{"formula": "Pd6AgZn2", "sg": "Fmmm", "xc": "r²SCAN", "ε′(633 nm)": -7.2, "imaginary part of the dielectric function at 633 nm": 17}
{"formula": "K2Cu3(SeO3)4", "sg": "P-1", "xc": "r²SCAN+U", "energy above the convex hull [meV atom⁻¹]": 0.0, "volumetric mass density [g/cm3]": 4.18}
{"formula": "bismuth manganite", "sg": "C2/c", "xc": "r²SCAN", "ΔEf [eV atom⁻¹]": -1.7}
{"formula": "iron monosilicide", "sg": "P2_1/c", "case": "+1.6% uniaxial strain along [100], other dimensions held", "xc": "r²SCAN", "mean nearest-neighbour distance [angstrom]": 2.308, "shortest Si nearest-neighbour distance [angstrom]": 2.308, "largest Si–ligand distance in the first coordination shell [angstrom]": 2.784}
{"formula": "W3MoTe6Se2", "sg": "P3m1", "xc": "r²SCAN+rVV10", "bulk modulus [GPa]": 43}
{"formula": "Mg3PdZn2", "sg": "P4/mmm", "xc": "r²SCAN", "imaginary part of the interband dielectric function at 3 eV": 5.5, "imaginary part of the interband dielectric function at 5 eV": 2.2}
{"formula": "KAlP2O7", "sg": "P21/c", "xc": "r²SCAN", "C44 [GPa]": 37.0, "C55 [GPa]": 49.8, "C66 [GPa]": 67.9, "C15 [GPa]": -0.8, "C25 [GPa]": 7.3, "C35 [GPa]": -3.6}
{"formula": "C11H11IN4O", "sg": "P-1", "xc": "HSE06", "computed band-gap energy [eV]": 2.6}